Calculated properties

TlBiSe2 [R-3m] by HSE06 with spin-orbit coupling → HSE06+SOC band gap 0.15 eV, signed inversion gap at the HSE06 level (positive if normal, negative if inverted) -0.15 eV